Computed values

Pt11Ge6 in C222, (021) surface by r2SCAN -> surface energy 1.08 J/m2
SnGe2O6 in C2/c, (110) surface by r2SCAN+rVV10 -> surface energy 1.08 J/m2
Cs3K2AuAs2 in R-3m, No. 166, (11-20) surface plane, 8.9-Å-thick slab by PBEsol -> surface energy 0.33 J/m2
Mo2N3 in Cmc2_1, No. 36, (110) surface plane by r2SCAN (remark: perhaps lowered by a distortion) -> surface energy 0.91 J/m2
MnGa4 in Im-3m, No. 229, (411) surface plane by r2SCAN -> surface energy 1.24 J/m2
CoTe (cobalt(II) telluride) in P-3m1, No. 164, (0001) surface plane by r2SCAN -> surface energy 0.05 J/m2
MgZn2BeO4 in Pmn21, (120) surface by r2SCAN -> surface energy 1.25 J/m2
Hf2Zn in I4/mmm, No. 139, (100) surface plane, 6.4-Å-thick slab by r2SCAN -> surface energy 2.13 J/m2
MnCu3 in Pm-3m, (110) surface, ending in half a plane of Cu over MnCu by r2SCAN -> surface energy 1.72 J/m2
Cu2O (cuprous oxide) in Cmcm, No. 63, (110) surface plane, outermost layer Cu, subsurface O by r2SCAN -> surface energy 0.53 J/m2
Co2MnSn in F-43m, No. 216, (100) surface plane by r2SCAN -> surface energy 1.21 J/m2
Si6O9N2 in R-3c, (10-14) surface by r2SCAN+rVV10 (remark: may be polar) -> surface energy 2.20 J/m2